Computed values

tetragonal MnFeNi$_{6}$ (space group I4/mmm, No. 139); DFT-r2SCAN; density 8.75 g/cm³; energy above competing phases -2 meV/atom; cohesive energy 4.64 eV/atom; states at Fermi level 0.43 per eV per atom
tetragonal HfNiPt (space group P4/nmm, No. 129); DFT-r2SCAN; mean Bader charge (Hf) 1.88 e; mean Bader charge (Ni) -0.16 e; mean Bader charge (Pt) -1.72 e
Rb2YScSe4 (space group P2/m); r2SCAN+rVV10 shifted to the HSE06 gap; calculated onset above band gap 0.73 eV; onset of direct absorption at 10 per μm 3.35 eV; direct absorption at 589 nm 0.00 per μm; efficiency of an ideal solar cell 0.5 μm thick by direct absorption 4.3 %
AgInBi (space group Immm), (100) surface, 8.3 Å film; DFT-PBEsol; calculated band gap 0.00 eV
monoclinic Cu$_{3}$AsSe$_{3}$S(20$\bar{1}$) surface (space group Cm, No. 8), Cu$_{2}$SeS termination above Cu; DFT-r2SCAN; work function 5.48 eV
Ca2AgIn3 (space group Pmm2); DFT-r2SCAN; unscreened plasma energy of free electrons 5.01 eV; least unscreened plasma energy over polarisations 3.26 eV; lowest plasmon 11.09 eV; plasmonic quality −ε1/ε2 at 633 nm 0.48; sunlight absorbed by an opaque piece 36 %; daylight through a 10 nm film 28 %
Ca$_{3}$BiN(110) [Pm$\bar{3}$m]/Ca$_{3}$SnO(110) [Pm$\bar{3}$m] junction; r2SCAN+rVV10; work of separation 2.25 J/m²; shortest distance across 2.38 Å; interface dipole -0.598 eV
monoclinic LaY$_{3}$N$_{4}$ (space group P2/c, No. 13); DFT-r2SCAN (remark: has imaginary modes; without LO-TO splitting); highest zone-center phonon 553 cm⁻¹